Compound	Space group	Theory	Remark	Magnetization M [μB per atom]
orthorhombic CoTi4Te4	Ibam	r2SCAN+rVV10	-	0.10
orthorhombic BaMnF4	Cmc2_1	LAK	in its own antiferromagnetic order	0.00
orthorhombic Sc4GaS2	Cmcm	r2SCAN	-	0.00
rhombohedral Ba2Ni2Si	R-3m	r2SCAN+rVV10	-	0.19
orthorhombic Tl2CuBr3Cl	Immm	r2SCAN+rVV10	-	0.00
Ce2Br5	P21/m	PBEsol+SOC	-	0.42
orthorhombic CeBS3	Pna2_1	r2SCAN	-	0.20
cubic Ga4GeAs3	P-43m	r2SCAN	-	0.00